Computed values

r2SCAN predicts that N2SiTa3 in P63/mmc, #194 has a magnetic moment of 0.00 μB/formula unit.
r2SCAN predicts that cubic CsF3Mn has a total spin moment of 0.00 μB/formula unit.
r2SCAN gives calcite-type BGaO3 a net moment of 0.00 μB/formula unit.
r2SCAN predicts that Nb6TiZr in R-3m, #166 (remark: the magnetic order is undecided) has a total magnetic moment of 1.45 μB per formula unit.
r2SCAN gives Ag3IrO4 in P-1, #2 a magnetic moment per formula unit of 0.00 μB.
PBEsol gives S2V in P63mc, #186 (remark: other calculations of this phase find no net moment) a magnetic moment of 0.51 μB per formula unit.
rev-vdW-DF2 predicts that rock-salt TlBr in Fm-3m has a net magnetic moment of 0.00 μB/formula unit.
r²SCAN+rVV10 gives AsAuC in P63mc, #186 a net magnetisation of 0.00 μB per formula unit.